DFT results

When TmCd2 [P6/mmm] is calculated with r²SCAN, the nearest neighbours (Cd–Cd) is 2.81 Å and the nearest neighbours (Tm–Cd) is 3.29 Å. We ran r²SCAN on Pb2PtO4 [Pbam] and found that its nearest neighbours (Pt–O) is 2.02 Å and its nearest neighbours (Pb–O) is 2.20 Å. We ran r²SCAN on V2MnNiIr2Al2 [P-4m2] and found that its nearest neighbours (Ir–Al) is 2.54 Å, its nearest neighbours (Ni–Al) is 2.54 Å, its nearest neighbours (V–Ir) is 2.55 Å and its nearest neighbours (V–Mn) is 2.55 Å. When Mn2Ni5As3 [Cmc21] is calculated with r²SCAN, the nearest neighbours (Ni–As) is 2.28 Å, the nearest neighbours (Mn–As) is 2.54 Å and the nearest neighbours (Mn–Ni) is 2.57 Å. We ran r²SCAN on V6WSi [Pm-3] and found that its nearest neighbours (V–V) is 2.37 Å, its nearest neighbours (V–Si) is 2.66 Å and its nearest neighbours (V–W) is 2.66 Å. We ran r²SCAN on Fe2TiGa [P4/mmm] and found that its nearest neighbours (Fe–Ga) is 2.57 Å and its nearest neighbours (Fe–Ti) is 2.57 Å. We ran r²SCAN on Ba2SrIn2 [C2/m] and found that its nearest neighbours (In–In) is 2.88 Å, its nearest neighbours (Sr–In) is 3.48 Å and its nearest neighbours (Ba–In) is 3.49 Å. When FeV2S4 [C2/m] is calculated with r²SCAN, the nearest neighbours (V–S) is 2.36 Å and the nearest neighbours (Fe–S) is 2.43 Å. When LaIrAl6 [P4/mmm] is calculated with r²SCAN, the nearest neighbours (Al–Al) is 2.51 Å, the nearest neighbours (Ir–Al) is 2.54 Å and the nearest neighbours (La–Al) is 3.28 Å. We ran r2SCAN+rVV10 on CsKEu2I6 [Amm2] and found that its nearest neighbours (Eu–I) is 3.17 Å, its nearest neighbours (K–I) is 3.72 Å and its nearest neighbours (Cs–I) is 3.83 Å. When BaPt3Cu2 [P6/mmm] is calculated with r²SCAN, the nearest neighbours (Pt–Cu) is 2.60 Å and the nearest neighbours (Ba–Cu) is 3.19 Å. We ran r²SCAN on ordered Ga0.875Al0.125P [F-43m] and found that its nearest neighbours (Al–P) is 2.36 Å and its nearest neighbours (Ga–P) is 2.36 Å. We ran r²SCAN on FeNiGa [P3m1] and found that its nearest neighbours (Fe–Ga) is 2.45 Å, its nearest neighbours (Ni–Ga) is 2.45 Å and its nearest neighbours (Fe–Fe) is 2.48 Å. When Li2Co(PO4)F [Pnma] is calculated with r2SCAN+U, the nearest neighbours (P–O) is 1.52 Å, the nearest neighbours (Li–F) is 1.87 Å, the nearest neighbours (Li–O) is 2.00 Å and the nearest neighbours (Co–O) is 2.03 Å.